Computed values

Within r2SCAN with HSE06 band edges, F substituting for O (FO) in Cd2 Hg1 O3 in R-3m, no. 166 (3b site (0, 0, 0.5), in equilibrium with the compound's decomposition products) (remark: further charges may be stable) is found to have a defect formation energy at the valence band maximum (q = +1) of -1.26 eV.
Within r2SCAN, In2 N3 Sc1 in P3m1, no. 156 is found to have a density of 5.80 g cm⁻³, an energy above the convex hull of competing phases of 84 meV/atom and a cohesive energy of the solid of 4.57 eV atom⁻¹.
Within r2SCAN+rVV10 with HSE06 band edges, a Bi monovacancy (VBi) in α-Bi2O2(SeO3) in Aem2, no. 39 (Wyckoff 4c, x = 0.38, y = 0.25, z = 0.47, in the chemical potential limit that most favors the defect) (remark: further charges may be stable) is found to have a defect formation energy at the valence band maximum (q = +1) of 3.06 eV, a defect formation energy at the valence band maximum (q = 0) of 3.79 eV, a defect formation energy at the valence band maximum (q = -1) of 5.06 eV and a defect formation energy at the valence band maximum (q = -3) of 7.53 eV.
Lu1 Ni3 Si2 in P6/mmm, no. 191 was studied in PET-OMAD-S (machine-learned potential), where its cell volume per atom equals 13.2 Å^3/atom.
bismuth sulfobromide in Pnma, no. 62 was studied in r2SCAN+rVV10, where its Br 4p-band center vs. VBM (occupied states) equals -1.67 eV.
A defect pair of H at an interstitial site and Te substituting for P (H_i–Te_P) in gallium phosphide was studied in HSE06, where its metastable charge-state transition level (+1/0) referenced to the VBM equals 0.09 eV and its metastable charge-state transition level (+1/0) under the CBM equals 2.14 eV.
Within HSE06+BSE, LaFClI in R3m (remark: doubtful) is found to have an Eb (lowest direct exciton) of 0.915 eV, an energy of the first bright exciton of 3.309 eV and a real part of the complex refractive index at 589 nm with excitonic effects of 2.095.
Pd2 Ta3 in I4/mmm, no. 139 was studied in r2SCAN, where its single-crystal elastic constant C11 equals 260 GPa, its single-crystal elastic constant C12 equals 223 GPa, its single-crystal elastic constant C13 equals 170 GPa, its single-crystal elastic constant C33 equals 268 GPa, its single-crystal elastic constant C44 equals 104 GPa and its single-crystal elastic constant C66 equals 118 GPa.
Within r2SCAN+rVV10, the W2C(111)–Zn(0001) interface is found to have a work of separation of 2.46 J/m², a work of adhesion (capped at twice the metal surface energy) of 1.15 J/m², a Young–Dupré contact angle of 0 degrees and a film–substrate separation of 1.56 angstrom.
C4 Rh1 Sc3 in C2/m, no. 12 was studied in r2SCAN, where its magnetic moment equals 0.00 μ_B/atom.
As3 Ca3 Rh2 in Cmcm, no. 63 was studied in r2SCAN, where its minimum rhodium–arsenic bond distance d_min equals 2.45 angstrom and its minimum calcium–arsenic bond distance d_min equals 3.00 angstrom.
Within PET-OMat-S (machine-learned potential), Ni2 Sc3 Zn1 in P4/mmm, no. 123 ((100)-plane biaxial strain: -2.4%) is found to have an elastic strain energy of 7.799 meV/atom and an average in-plane normal stress (+ tensile, − compressive) of -3.146 GPa.
C3 Ge5 Pb1 Si7 in R3m, no. 160 (at p = 8 GPa) was studied in OFR2, where its average DOS within approximately ±0.4 eV of the Fermi level equals 0.116 states/eV per atom.
Within r2SCAN+rVV10, tin sesquiselenide in P-3m1, no. 164 is found to have a minimum tin–selenium bond distance d_min of 2.74 angstrom.
B2 Co5 Fe2 Si1 in P4/mbm, no. 127 was studied in r2SCAN, where its mean Bader effective charge QB of Fe equals 0.69 e, its mean Bader effective charge QB of Co equals -0.18 e, its mean Bader effective charge QB of Si equals 0.36 e and its mean Bader effective charge QB of B equals -0.41 e.
MgP2O6 in C2/c (at 600 K) was studied in r2SCAN, where its 100 × F_cubic/F_harmonic at classical thermal displacements equals 18, its 4ph percentage of the scattering rate of heat-carrying modes equals 33 and its percentage of lattice thermal conductivity from wave-like tunnelling equals 51.
Within r2SCAN, Ge1 Hf1 S2 in R-3m, no. 166 is found to have a lowest ω_opt(Γ) (< 0 if imaginary) of 45.66 cm-1.
As1 Co1 Ti1 in Pnma, no. 62 was studied in r2SCAN (remark: metallic, and in good metals electrons carry most of the heat), where its K/μ equals 1.88, its longitudinal speed of sound equals 6.62 km s⁻¹, its transverse sound velocity equals 3.69 km s⁻¹, its average sound speed v_avg equals 4.11 km s⁻¹, its Debye temperature equals 517 K and its κ_min equals 1.4 W/(m·K).
Within r2SCAN, Al1 Ir1 Mn1 Ru1 in F-43m, no. 216 is found to have a volume-normalised absorption cross-section of a small spherical particle in water over 400–700 nm of 10 μm²/μm³ and a volume-normalised absorption cross-section of a small spherical particle in water over 700–1350 nm of 4.1 μm²/μm³.
HgBiSb in C2/m was studied in WC, where its average DOS within approximately ±0.2 eV of the Fermi level equals 0.350 states/eV per atom.
Al1 Hf1 O6 Sr2 in Fm-3m, no. 225 was studied in MACE-MPA-0 (machine-learned potential), where its lowest ω_opt(Γ) (< 0 if imaginary) equals 52.36 cm-1.
A neutral O monovacancy (VO) in Ba2 O5 Sc2 in Ima2, no. 46 was studied in r2SCAN, where its M_tot(with vacancy) − M_tot(pristine) equals 0.00 μ_B.
CsLi2TeI in I4mm was studied in r2SCAN+rVV10, where its CBM effective mass equals 0.44 m₀.
Cs1 Ga4 Ge2 Pt1 in P4/mmm, no. 123 was studied in r2SCAN, where its K0 equals 37 GPa.